Li3ZnInS4 in Pc / r²SCAN / cell volume V (18 atoms) 347.8 Å³
Pd4InGaAl4 in C2/m, No. 12 / GGA-PBEsol / volume of the unit cell 331.0 Å³ / number of formula units Z 2
SnPbGe2 in P-4m2, No. 115 / PET-OMAD-S (machine-learned potential) / volume of the unit cell 120.4 Å³ / number of formula units Z 1
Fe3As2O8 in P-1, No. 2 / PET-OMat-S (machine-learned potential) / unit cell volume 173.9 Å³ / number of atoms in the cell 13 / volume per atom 13.38 Å³
ordered Sn0.5Si0.25Ge0.25O2 in Cmmm, No. 65 / GGA-PBEsol / unit-cell volume (24 atoms) 248.7 Å³ / volume per atom 10.36 Å³
Pb5Ge3O11 (lead germanate) in P3, No. 143 / vdW-DF3-opt2 / unit cell volume 981.0 Å³ / number of formula units Z 3 / volume per atom 17.21 Å³
Nb4Mo3Fe in Pmmm, No. 47 / GGA-PBEsol / cell volume (Z = 1) 125.6 Å³
Eu2Ir2Si in C2/c, No. 15 / r²SCAN / unit cell volume 421.4 Å³ / number of formula units Z 4 / volume per atom 21.07 Å³
CuHgH2F6 in P21/c, No. 14 / r²SCAN / unit cell volume 242.4 Å³ / number of formula units Z 2 / volume per atom 12.12 Å³
Sc2Rh3Ga in P-3m1, No. 164 / r²SCAN / volume of the conventional unit cell (12 atoms) 184.4 Å³
ZnHfN2 in I-42d, No. 122 / MACE-MPA-0 (machine-learned potential) / volume of the unit cell 220.0 Å³ / number of atoms in the cell 16
Ti6InBi in Pm-3 / GGA-PBEsol / conventional cell volume (8 atoms) 141.5 Å³ / volume per atom 17.68 Å³
Ni5Al3 in Cmmm / GGA-PBEsol / unit cell volume 180.9 Å³ / number of atoms in the cell 16
Ag16CuZn7Sn8Te8S24 in Cm / r²SCAN+rVV10 / unit cell volume 3109 Å³ / number of atoms in the cell 128
Zn2ZrGeN4 in Cm / r²SCAN / cell volume (Z = 6) 569.3 Å³ / volume per atom 11.86 Å³
MnFeCoGe in F-43m / GGA-PBEsol / unit-cell volume (16 atoms) 179.9 Å³ / volume per atom 11.25 Å³